First-principles data

r2SCAN+U run on GdCu3Fe4O12 (space group Im-3), at 600 K finished: phonon thermal conductivity of the isotopically pure crystal = 3.2 W/(m·K), CV per unit volume = 3.83 MJ/(m³ K), heat-capacity-weighted phonon–phonon linewidth in per cent of frequency = 4.4, third-order anharmonic force in classically sampled thermal configurations as a percent of the harmonic force = 20